Calculated properties

rev-vdW-DF2 predicts that GaBNP (No. 156) (-4.5% (10-10) biaxial strain, out-of-plane dimension fixed) has an E$_{strained}$ − E$_{unstrained}$ of 73.36 meV atom⁻¹ and an avg. in-plane stress (+ = tension) of -24.00 GPa.
MACE-MPA-0 (machine-learned potential) predicts that A15 Fe (+2.4% (001) biaxial strain, out-of-plane dimension fixed) has an E$_{strained}$ − E$_{unstrained}$ of 14.19 meV atom⁻¹ and an avg. in-plane stress (+ = tension) of 7.991 GPa.
PET-OMAD-S (machine-learned potential) gives In$_{5}$P$_{4}$Sb (No. 119) (-3% (001) biaxial strain, out-of-plane dimension fixed) an E$_{strained}$ − E$_{unstrained}$ of 21.13 meV atom⁻¹ and an avg. in-plane stress (+ = tension) of -4.440 GPa.
rVV10 gives Zr$_{3}$S$_{3}$Se$_{2}$Te (No. 8) (+1.5% (001) biaxial strain, out-of-plane dimension fixed) an E$_{strained}$ − E$_{unstrained}$ of 4.102 meV atom⁻¹ and an avg. in-plane stress (+ = tension) of 1.758 GPa.
r²SCAN predicts that CuAu-I ordered InGaAs$_{2}$ (No. 115) (uniaxial strain ∥ [001]: +1%) has an E$_{strained}$ − E$_{unstrained}$ of 0.530 meV atom⁻¹ and a uniaxial tensile stress (negative in compression) of 0.708 GPa.
SCAN gives BN (No. 216) (uniaxially strained by +3.6% along [111], zero transverse strain) an E$_{strained}$ − E$_{unstrained}$ of 21.96 meV atom⁻¹ and a uniaxial tensile stress (negative in compression) of 32.10 GPa.
SevenNet-0 (machine-learned potential) predicts that La$_{2}$CuO$_{4}$ (No. 64) (applied [001]–[100] shear of +1.5%) has an E$_{strained}$ − E$_{unstrained}$ of 0.693 meV atom⁻¹ and a tangential stress of 1.059 GPa.
r²SCAN gives Y$_{4}$HfZr$_{3}$O$_{14}$ (No. 166) ((0001) in-plane biaxial strain of -1.5%) an E$_{strained}$ − E$_{unstrained}$ of 6.564 meV atom⁻¹ and an avg. in-plane stress (+ = tension) of -5.214 GPa.
PET-OMat-S (machine-learned potential) predicts that LuCoC$_{2}$ (No. 38) (applied [001]–[010] shear of +0.75%) has an E$_{strained}$ − E$_{unstrained}$ of 0.290 meV atom⁻¹ and a tangential stress of 1.087 GPa.
Stillinger-Weber (force field) gives Cd$_{4}$SSe$_{3}$ (No. 160) ((0001) in-plane biaxial strain of -2%) an E$_{strained}$ − E$_{unstrained}$ of 8.310 meV atom⁻¹ and an avg. in-plane stress (+ = tension) of -2.536 GPa.
PBEsol+U gives Cs4RbCuO2Te (P4/mmm) (+3.38% shear strain between [110] and [001]) an E$_{strained}$ − E$_{unstrained}$ of 0.575 meV atom⁻¹ and a tangential stress of 0.153 GPa.
PET-OMat-S (machine-learned potential) gives TaFeGa$_{5}$ (No. 123) ((001) in-plane biaxial strain of -0.75%) an E$_{strained}$ − E$_{unstrained}$ of 1.031 meV atom⁻¹ and an avg. in-plane stress (+ = tension) of -1.417 GPa.
PET-OMat-S (machine-learned potential) gives MgZn$_{2}$SeTe$_{2}$ (No. 44) (applied [100]–[010] shear of +2.25%) an E$_{strained}$ − E$_{unstrained}$ of 0.569 meV atom⁻¹ and a tangential stress of 0.273 GPa.
GGA-PBEsol gives CdZn$_{6}$S$_{7}$ (No. 160) (applied [11-20]–[0001] shear of +3.6%) an E$_{strained}$ − E$_{unstrained}$ of 2.122 meV atom⁻¹ and a tangential stress of 0.945 GPa.
SOGGA11 gives LiAg$_{2}$SbS$_{4}$ (No. 82) (uniaxially strained by +1% along [110], zero transverse strain) an E$_{strained}$ − E$_{unstrained}$ of 0.122 meV atom⁻¹ and a uniaxial tensile stress (negative in compression) of 0.463 GPa.
MACE-MPA-0 (machine-learned potential) predicts that HfAuZn4 (P6/mmm) (-2.4% uniaxial strain along [0001], other dimensions held) has an E$_{strained}$ − E$_{unstrained}$ of 4.540 meV atom⁻¹ and a uniaxial tensile stress (negative in compression) of -3.906 GPa.
PET-OMat-S (machine-learned potential) gives UCo$_{2}$Ni$_{2}$Sn (No. 44) ((100) in-plane biaxial strain of +1.2%) an E$_{strained}$ − E$_{unstrained}$ of 2.806 meV atom⁻¹ and an avg. in-plane stress (+ = tension) of 2.638 GPa.
rVV10 gives W$_{3}$MoS$_{2}$Se$_{6}$ (No. 156) (+1.5% (0001) biaxial strain, out-of-plane dimension fixed) an E$_{strained}$ − E$_{unstrained}$ of 6.348 meV atom⁻¹ and an avg. in-plane stress (+ = tension) of 3.185 GPa.
r2SCAN+SOC gives double perovskite Ba2MgUO6 (biaxially strained by +3% in the (111) plane) an E$_{strained}$ − E$_{unstrained}$ of 18.33 meV atom⁻¹ and an avg. in-plane stress (+ = tension) of 6.393 GPa.
r2SCAN+D3(BJ) gives AgC$_{4}$N$_{3}$ (No. 46) (+1.6% (010) biaxial strain, out-of-plane dimension fixed) an E$_{strained}$ − E$_{unstrained}$ of 2.120 meV atom⁻¹ and an avg. in-plane stress (+ = tension) of 1.789 GPa.
GGA-PBEsol predicts that InGaTe$_{2}$ (No. 140) (uniaxial strain ∥ [100]: -0.5%) has an E$_{strained}$ − E$_{unstrained}$ of 0.085 meV atom⁻¹ and a uniaxial tensile stress (negative in compression) of -0.193 GPa.
SevenNet-l3i5 (machine-learned potential) predicts that CdHgS2 (R3m) (+1.5% biaxial strain in the (10-10) plane, other dimensions held) has an E$_{strained}$ − E$_{unstrained}$ of 4.187 meV atom⁻¹ and an avg. in-plane stress (+ = tension) of 1.625 GPa.
optPBE-vdW predicts that HfZrSe$_{2}$Te$_{2}$ (No. 8) ((100) in-plane biaxial strain of +3%) has an E$_{strained}$ − E$_{unstrained}$ of 13.65 meV atom⁻¹ and an avg. in-plane stress (+ = tension) of 2.536 GPa.
EAM (force field) gives beta-NiAl (applied [001]–[110] shear of +2.25%) an E$_{strained}$ − E$_{unstrained}$ of 2.182 meV atom⁻¹ and a tangential stress of 2.737 GPa.